Calculated properties

SrCaHf<sub>2</sub>O<sub>6</sub> (Imm2) by DFT-r2SCAN → elastic constant (C11) 300 GPa, elastic constant (C12) 74.3 GPa, elastic constant (C13) 124 GPa, elastic constant (C22) 307 GPa, elastic constant (C23) 96.6 GPa, elastic constant (C33) 336 GPa